KS3 [P21/c] was studied in r2SCAN+rVV10, where its electron DOS effective mass equals 2.3 m₀, its effective density of states for electrons at room temperature equals 8.8e+19 per cm³, its energy separation between the two lowest conduction bands equals 0.00 eV, its m<sub>h</sub>* equals 2.2 m₀, its density of states effective mass of holes equals 2.7 m₀ and its effective density of states for holes at room temperature equals 1.1e+20 per cm³.
Within r²SCAN, AgAsF6 [P-31c] is found to have an electron DOS effective mass of 0.62 m₀, an effective density of states for electrons at room temperature of 1.2e+19 per cm³, an energy separation between the two lowest conduction bands of 1.26 eV, a m<sub>h</sub>* of 27 m₀, a density of states effective mass of holes of 38 m₀ and an effective density of states for holes at room temperature of 5.9e+21 per cm³.
Within r²SCAN, WTeO<sub>6</sub> [Fm-3m] is found to have an electron DOS effective mass of 0.65 m₀, an effective density of states for electrons at room temperature of 1.3e+19 per cm³, an energy separation between the two lowest conduction bands of 0.81 eV, a m<sub>h</sub>* of 1.7 m₀, a density of states effective mass of holes of 9.5 m₀ and an effective density of states for holes at room temperature of 7.3e+20 per cm³.
Co<sub>3</sub>TeO<sub>6</sub> [R3] was studied in r2SCAN+U, where its electron DOS effective mass equals 0.41 m₀, its effective density of states for electrons at room temperature equals 6.5e+18 per cm³, its gap to the next-higher conduction band in the same spin channel equals 0.79 eV, its m<sub>h</sub>* equals 4.5 m₀, its density of states effective mass of holes equals 9.5 m₀ and its effective density of states for holes at room temperature equals 7.3e+20 per cm³.
Within r2SCAN+rVV10, In<sub>2</sub>SnBr<sub>6</sub> [R3] is found to have an electron DOS effective mass of 0.80 m₀, an effective density of states for electrons at room temperature of 1.8e+19 per cm³, an energy separation between the two lowest conduction bands of 1.45 eV, a m<sub>h</sub>* of 2.4 m₀, a density of states effective mass of holes of 5.6 m₀ and an effective density of states for holes at room temperature of 3.4e+20 per cm³.
scheelite-type CsRuO4 [I41/a, #88] was studied in r²SCAN, where its electron DOS effective mass equals 5.0 m₀, its effective density of states for electrons at room temperature equals 2.8e+20 per cm³, its gap to the next-higher conduction band in the same spin channel equals 0.03 eV, its m<sub>h</sub>* equals 39 m₀, its density of states effective mass of holes equals 23 m₀ and its effective density of states for holes at room temperature equals 2.8e+21 per cm³.
C<sub>3</sub>H<sub>7</sub>N<sub>4</sub>Cl [C2/c] was studied in r2SCAN+rVV10, where its electron DOS effective mass equals 5.1 m₀, its effective density of states for electrons at room temperature equals 2.9e+20 per cm³, its energy separation between the two lowest conduction bands equals 0.03 eV, its m<sub>h</sub>* equals 4.0 m₀, its density of states effective mass of holes equals 5.6 m₀ and its effective density of states for holes at room temperature equals 3.3e+20 per cm³.
Within r2SCAN+rVV10, K<sub>2</sub>PaCl<sub>6</sub> [C2/m] is found to have an electron DOS effective mass of 6.6 m₀, an effective density of states for electrons at room temperature of 4.2e+20 per cm³, a gap to the next-higher conduction band in the same spin channel of 0.00 eV, an energy separation to the opposite-spin conduction band minimum of 0.39 eV, a density of states effective mass of holes of 25 m₀ and an effective density of states for holes at room temperature of 3.2e+21 per cm³.
Within r2SCAN+rVV10, C9H10N2O5 [P-1] is found to have an electron DOS effective mass of 4.0 m₀, an effective density of states for electrons at room temperature of 2e+20 per cm³, an energy separation between the two lowest conduction bands of 0.30 eV, a m<sub>h</sub>* of 4.9 m₀, a density of states effective mass of holes of 6.3 m₀ and an effective density of states for holes at room temperature of 3.9e+20 per cm³.
Within r2SCAN+rVV10, Tl<sub>10</sub>Hg<sub>3</sub>Cl<sub>16</sub> [I4/m] is found to have an electron DOS effective mass of 1.4 m₀, an effective density of states for electrons at room temperature of 4e+19 per cm³, an energy separation between the two lowest conduction bands of 0.16 eV, a m<sub>h</sub>* of 2.8 m₀, a density of states effective mass of holes of 5.3 m₀ and an effective density of states for holes at room temperature of 3e+20 per cm³.
Within r2SCAN+U, CaCo<sub>3</sub>(CO<sub>3</sub>)<sub>4</sub> [P1] is found to have an electron DOS effective mass of 24 m₀, an effective density of states for electrons at room temperature of 3e+21 per cm³, a gap to the next-higher conduction band in the same spin channel of 0.01 eV, a m<sub>h</sub>* of 16 m₀, a density of states effective mass of holes of 15 m₀ and an effective density of states for holes at room temperature of 1.5e+21 per cm³.
Within r²SCAN, BaY<sub>2</sub>TiN<sub>4</sub> [Cmcm] is found to have an electron DOS effective mass of 0.87 m₀, an effective density of states for electrons at room temperature of 2e+19 per cm³, an energy separation between the two lowest conduction bands of 0.63 eV, a m<sub>h</sub>* of 1.0 m₀, a density of states effective mass of holes of 1.1 m₀ and an effective density of states for holes at room temperature of 2.7e+19 per cm³.